DFT results

Li8Mn2Pa2O11 (space group P1) by r2SCAN+U -> average Li Bader charge 0.90 e, average Mn Bader charge 1.45 e, average Pa Bader charge 2.81 e, average O Bader charge -1.43 e